BaSr₂₃Sn₄O₃₂ [Cmmm, orthorhombic] by r2SCANh => magnetic moment 0.00 μB/formula unit
hexagonal iron germanide [P6/mmm, hexagonal] by r2SCAN+D3 (remark: in its own antiferromagnetic order) => magnetic moment 0.00 μB per formula unit
PaZrPt₄ [I4mm, tetragonal] by r2SCAN => net moment 0.00 μB per formula unit
CrSnS₂ [R3̄m, rhombohedral] by HSE06 (remark: not the ground state) => net moment 2.99 μB per formula unit
Cs4SnTe4 [I-42m] by r2SCAN+rVV10 => magnetic moment 0.00 μB per formula unit
Ba2CuZnSb2F14 [C2/c] by r2SCAN => magnetic moment per formula unit 1.0 μB
ThMn₂Ge₂ [I4/mmm, tetragonal] by r2SCAN (remark: doubtful: the result may owe much to the strain of another method's geometry; other calculations of this phase find no net moment) => magnetic moment 6.28 μB per formula unit
LiRuBr₆ [R3̄, rhombohedral] by LDA (remark: not the ground state) => total magnetic moment 1.17 μB/formula unit
Nb₃In₆Si [Cm, monoclinic] by r2SCAN => total spin moment 0.00 μB per formula unit
MnTiO3 [P-1] by r2SCAN+U => net magnetic moment 0.00 μB per formula unit
Fe₃Pd₅ [Cmmm, orthorhombic] by optPBE-vdW => net magnetic moment 10.55 μB/formula unit
La₂CrAl₃ [P6₃/mmc, hexagonal] by HSE06 (remark: other calculations of this phase find no net moment) => net moment 3.51 μB per formula unit
RbK₂CrH₆ [Fm3̄m, cubic] by r2SCAN => net moment 0.00 μB per formula unit
Ti₂FeCo₃GaGe [P4/nmm, tetragonal] by r2SCAN (remark: the magnetic order is undecided) => net magnetic moment 0.00 μB per formula unit
magnesium orthovanadate (Mg₃V₂O₈) [C2/m, monoclinic] by r2SCAN => net magnetic moment per formula unit 0.00 μB
K₆Au₂SiO₄ [F4̄3m, cubic] by r2SCAN+rVV10 => magnetic moment 0.00 μB/formula unit
ZrBeSi [P6₃/mmc, hexagonal] by r2SCAN => net magnetic moment 0.00 μB/formula unit
MgMoAl₂B₈ [P6/mmm, hexagonal] by r2SCAN => magnetic moment 0.00 μB per formula unit
TiV₂NbO₈ [Pmmm, orthorhombic] by PBE+U (remark: another spin order may be lower) => magnetic moment 2.79 μB per formula unit
Li₂Nb₅Pd [Cmmm, orthorhombic] by r2SCAN => magnetic moment 0.00 μB per formula unit
LiAc₃MnO₆ [R3̄c, rhombohedral] by r2SCAN0 => net moment 0.00 μB/formula unit
ScInF₆ [R3̄, rhombohedral] by r2SCAN+rVV10 => net moment per formula unit 0.00 μB
FeBi₂SnO₆ [P2₁/c, monoclinic] by r2SCAN+rVV10 (remark: other calculations of this phase find no net moment) => magnetic moment per formula unit 4.0 μB
Mg₄Cd₁₀SnTe₁₆ [Cm, monoclinic] by r2SCAN+rVV10 => total spin moment 0.00 μB/formula unit
MgIr5Zn2B2 [Cmmm] by r2SCAN => net moment 0.00 μB/formula unit
MnCo3B2 [Fmm2] by HSE03 => total spin moment 7.36 μB per formula unit
K₃CrS₄ [Fmm2, orthorhombic] by r2SCAN+rVV10 => magnetic moment 1.00 μB/formula unit
AgCdGaTe₃ [Cc, monoclinic] by r2SCAN+rVV10 => magnetic moment 0.00 μB/formula unit
MnRuP₄ [P2/m, monoclinic] by PBEsol (remark: another spin order may be lower) => net magnetic moment 0.97 μB per formula unit
Mg₁₄VZn [Amm2, orthorhombic] by r2SCAN => total magnetic moment 0.00 μB/formula unit
cubic KY₃F₁₀ by r2SCAN => magnetic moment 0.00 μB per formula unit
LaCrOS₂ [Pnma, orthorhombic] by r2SCAN+rVV10 => net magnetic moment per formula unit 3.0 μB